{"formula": "PbWO₄-III", "sg": "P2₁/c, No. 14", "xc": "DFT (r2SCAN)", "cell volume V (48 atoms) [Å³]": 676.8, "volume per atom [Å³]": 14.10}